## monoclinic lead sesquioxide (space group P2$_{1}$/c, no. 14), on the r2SCAN structure
G₀W₀@r²SCAN, plus r²SCAN's shift by spin-orbit coupling results
calculated band gap: 2.19 eV

## SrHgAs2O7 (space group P-1)
r2SCAN results
strongest infrared line: 806 cm-1
strongest infrared line's intensity: 789 km/mol
total infrared intensity: 5864 km/mol
highest polar longitudinal frequency: 939 cm-1

## α-aluminum oxide, oxygen-site nitrogen
r2SCAN results
remark: N_O(+4) may not be converged
transition level above valence band (+4/+3): -0.63 eV

## tetragonal GaPd$_{9}$Sn$_{2}$ (space group I4mm, no. 107)
r2SCAN results
bulk modulus: 169 GPa

## monoclinic Cl$_{2}$TaTe$_{2}$ (space group C2/m, no. 12)
r²SCAN+rVV10 shifted to the HSE06 gap results
calculated onset above band gap: 0.05 eV
onset of direct absorption at 10 per μm: 2.26 eV
direct absorption at 589 nm: 1.9 per μm
efficiency of an ideal solar cell 0.5 μm thick by direct absorption: 16.4 %

## Ti5Ge2As2 (space group Cmce)
r2SCAN results
shear modulus: 64.2 GPa
Young's modulus: 167 GPa
Poisson ratio: 0.30
density: 6.09 g/cm³
hydrostatic bulk modulus: 138 GPa
universal anisotropy index: 2.2

## ScTaP2 (space group P4/mmm)
PET-OMAD-S (machine-learned potential) results
elastic constant C44: 35.73 GPa
Poisson's ratio (Hill average): 0.307
longitudinal speed of sound in a polycrystal: 5.558 km/s
transverse speed of sound in a polycrystal: 2.933 km/s
elastic Debye temperature: 383.6 K

## monoclinic Bi$_{4}$Br$_{2}$Ir (space group C2/m, no. 12)
r²SCAN+rVV10 results
states at the Fermi level per eV per atom of its element (Ir 5d): 0.050
states at the Fermi level per eV per atom of its element (Bi 6s): 0.001
states at the Fermi level per eV per atom of its element (Bi 6p): 0.090
states at the Fermi level per eV per atom of its element (Br 4p): 0.019

## monoclinic Al$_{2}$Au$_{5}$Cu$_{5}$ (space group C2/m, no. 12)
r2SCAN results
shear modulus: 33.9 GPa
Young's modulus: 94.7 GPa
Poisson ratio: 0.39
density: 12.9 g/cm³
hydrostatic bulk modulus: 150 GPa
universal anisotropy index: 2.0

## hexagonal N$_{2}$SnTi$_{3}$ (space group P6$_{3}$/mmc, no. 194)
r2SCAN results
formation energy: -1.40 eV per atom

## cubic Cu$_{3}$Fe$_{4}$MgO$_{12}$ (space group Im$\bar{3}$, no. 204)
r²SCAN+U results
calculated whole band gap of the insulating spin: 0.47 eV

## trigonal BiCl$_{6}$MnRb (space group P312, no. 149)
PBEsol results
magnetic moment: 0.56 μB per atom

## monoclinic Mo$_{5}$Nb$_{3}$ (space group C2, no. 5)
r²SCAN+SOC results
density of states within about 0.2 eV of the Fermi level: 0.503 states/eV per atom

## tetragonal CuFeRh (space group P4/nmm, no. 129)
r²SCAN + spin-orbit coupling results
spin magnetisation: 1.21 T

## Sc2Si3 (space group Fdd2)
r2SCAN results
magnetic moment: 0.00 μB per atom

## orthorhombic BiCaIn$_{6}$ (space group Cmmm, no. 65)
r2SCAN results
states at the Fermi level per eV per atom of its element (Ca 3d): 0.38
states at the Fermi level per eV per atom of its element (In 5s): 0.12
states at the Fermi level per eV per atom of its element (In 5p): 0.38
states at the Fermi level per eV per atom of its element (Bi 6s): 0.063
states at the Fermi level per eV per atom of its element (Bi 6p): 0.40

## monoclinic Ca$_{5}$S$_{6}$Sr (space group C2/m, no. 12), sulfur-site fluorine, site 8j at 0.24 0.33 0.75, in the growth that favours it most
r²SCAN with HSE06 band edges results
formation energy with Fermi level in mid gap: -0.47 eV

## monoclinic Cl$_{5}$CoMgRb (space group C2/c, no. 15)
HSE06 results
calculated least direct gap: 4.81 eV

## Ti2CuGe (space group P4/mmm), +1% biaxial strain in the (001) plane
HSEsol results
volume: 14.5 Å³ per atom

## monoclinic Mn$_{4}$RhS$_{8}$ (space group C2/m, no. 12)
r2SCAN results
elastic constant (C11): 102 GPa
elastic constant (C12): 44.7 GPa
elastic constant (C13): 28.9 GPa
elastic constant (C22): 137 GPa
elastic constant (C23): 30.4 GPa
elastic constant (C33): 99.6 GPa

## Ti2VGa2 (space group P4/mbm)
r2SCAN results
largest spin moment within a sphere: 2.01 μB
best other order less best altermagnet: -154 meV per magnetic atom

## orthorhombic tritin tetroxide (space group Pbam, no. 55)
r2SCAN results
energy above hull: 118 meV/atom
cohesive energy: 4.50 eV/atom
density: 6.03 g/cm³
formation energy with spin-orbit coupling: -1.473 eV/atom

## tetragonal As$_{4}$CdMgSn$_{2}$ (space group I$\bar{4}$, no. 82)
r2SCAN results
band edge's slope at 300 K (conduction edge at a fixed lattice): -0.09 meV/K
band edge's zero point shift (conduction edge at a fixed lattice): -11 meV
band edge's shift at 300 K (conduction edge at a fixed lattice): -32 meV

## tetragonal silver indium telluride (space group P$\bar{4}$m2, no. 115), conduction electrons
r²SCAN + spin-orbit coupling results
remark: The undoped crystal's own electrons and holes change the coefficient by 10 μV/K or more up to 10¹⁸ per cm³ at 600 K and up to 10¹⁹ at 900 K, and the second set's often at heavier doping and lower temperature too. Those values hang on the gap, and on giving electrons and holes the same relaxation time. r2SCAN usually makes a gap too narrow. HSE06 gives these bands a gap of 0.45 eV
highest power factor over relaxation time (with a coefficient of at least 100 microvolt per K, 300 K): 0.64 ×10¹⁰ W/(m K² s)
highest power factor over relaxation time (with a coefficient of at least 100 microvolt per K, 600 K): 11 ×10¹⁰ W/(m K² s)

## SrMnFeC2 (space group I-4m2)
r2SCAN results
field gradient Vzz (Sr): -7.43 ×10²¹ V/m²
field gradient's asymmetry (Sr): 0.00
quadrupole coupling size (Sr): 54.8 MHz
highest NQR line (Sr): 9.13 MHz
field gradient Vzz (Mn): 8.64 ×10²¹ V/m²
field gradient's asymmetry (Mn): 0.00

## orthorhombic Rh$_{5}$Zn$_{6}$ (space group Immm, no. 71)
r2SCAN results
interband ε2 (0.5 eV): 70
interband ε2 (0.75 eV): 37
interband ε2 (1 eV): 26
interband ε2 (1.25 eV): 23
interband ε2 (1.5 eV): 22
interband ε2 (2 eV): 16

## tetragonal Ga$_{6}$PdY (space group P4/mmm, no. 123)
r2SCAN results
nearest neighbours (Ga–Ga): 2.37 Å
nearest neighbours (Pd–Ga): 2.55 Å
nearest neighbours (Y–Ga): 3.25 Å

## Hf3GeC (space group Cmcm)
r2SCAN results
colour CIELAB (L*): 71
colour CIELAB (a*): 0.00
colour CIELAB (b*): 0.00
colour CIELAB (C*): 0.00

## cubic GeIn$_{7}$IrO$_{8}$ (space group F$\bar{4}$3m, no. 216)
r²SCAN+rVV10 results
formation energy: -1.57 eV per atom

## orthorhombic HfK$_{2}$O$_{3}$ (space group Pnma, no. 62)
HSE06 results
calculated least direct gap: 5.20 eV

## monoclinic Ac$_{2}$CeNiO$_{6}$ (space group C2/m, no. 12)
r²SCAN+U results
Neel temperature: 7.2 K
mean field temperature: 8.6 K
Curie Weiss temperature: 4.0 K
magnon bandwidth: 3.8 meV
fastest magnon speed: 0.85 km/s
slowest magnon speed: 0.68 km/s

## tetragonal CaGePdSi$_{2}$ (space group I4mm, no. 107)
r2SCAN results
calculated band gap: 0.00 eV